Computed values

Formula & Symmetry & Functional & Remark & Result \\
\hline
β-MgMoO$_{4}$ & C2/m & r²SCANh & - & net magnetisation 0.00 μB per formula unit \\
Bi$_{2}$CsKSn$_{2}$ & P3m1 & hybrid DFT (HSE06) & - & magnetic moment 0.00 μB/formula unit \\
PbU & Pm-3m & HSE03 & another spin order may be lower & magnetic moment per formula unit 3.70 μB \\
CoCuRu$_{2}$ & P4/mmm & PBEsol+SOC & another spin order may be lower & magnetic moment 0.69 μB per formula unit \\